Calculated properties

crystal; space group; method; electron density of states mass [m_e]; effective density of conduction states at 300 K [per cm³]; distance to the next conduction band of its spin [eV]; hole mass [m_e]; hole density of states mass [m_e]; effective density of valence states at 300 K [per cm³]
Rb2CoSe2; Ibam; r2SCAN+rVV10; 15; 1.5e+21; 0.05; 3.6; 10; 8.4e+20